zinc-blende CdS [F-43m] by DFT-LDA => computed VBM–CBM gap 0.81 eV; vs observed: band gap = 2.42 eV (sphalerite, 298 K)
Cs2U2ZrSe6 [C2/m] by HSE => computed VBM–CBM gap 0.37 eV
Pt5Cu2Al [Pbam] by r²SCAN => computed VBM–CBM gap 0.00 eV
tetragonal inverse spinel Mg2SnO4 by GW (G0W0@r2SCAN) => computed VBM–CBM gap 5.78 eV
Sc5RhAu4 [P4/mmm] by r2SCAN+SOC => computed VBM–CBM gap 0.00 eV
Ca5Ag2N2 [C2/m] by HSE => computed VBM–CBM gap 0.00 eV
K2CeMgS4 [P2/m] by HSE => computed VBM–CBM gap 2.31 eV
HfPd3 [I4/mmm] by r²SCAN => computed VBM–CBM gap 0.00 eV
chalcopyrite BeSiN2, under 10 GPa by mBJ => computed VBM–CBM gap 5.14 eV
CaYTeSe [R3m] by HSE => computed VBM–CBM gap 0.00 eV
Ni8N [Fm-3m] by HSE12s => computed VBM–CBM gap 0.00 eV
AgMgCl4 [P21/c] by r2SCAN+rVV10 => computed VBM–CBM gap 0.51 eV
RbTaO3 [R-3] by DFT-LDA => computed VBM–CBM gap 4.38 eV
Pt3Cu4 [R3m] by WC => computed VBM–CBM gap 0.00 eV
K2NaInAs2 [Ibam] by r2SCAN+rVV10 => computed VBM–CBM gap 1.18 eV
YAgSe2 [P3m1] by HSE => computed VBM–CBM gap 2.60 eV
TiV2O7 [Pa-3] by HSE => computed VBM–CBM gap 3.49 eV
PtS2 [Fd-3m] by r2SCAN0 => computed VBM–CBM gap 2.88 eV; vs observed: PtS2 (P-3m1): band gap = 0.95 eV
C11H17NO4 [Cc] by HSE => computed VBM–CBM gap 6.29 eV
AuZnIn2 [P6_3/mmc] by HSE => computed VBM–CBM gap 0.00 eV
LiSrLa3FeO8 [Amm2] by r2SCAN+U => computed VBM–CBM gap 1.92 eV
Na3Y2UTe6 [C2/m] by HSE => computed VBM–CBM gap 1.35 eV
K2Li2SnSe4 [C2/m] by WC => computed VBM–CBM gap 0.30 eV
ZrIrPt2 [P4/mmm] by r²SCAN => computed VBM–CBM gap 0.00 eV